Computed values

formula & symmetry & theory & energy of formation [eV per atom] \\
\hline
F6 Os1 Rb2 & I4/mmm & DFT (r2SCAN) & -2.51 \\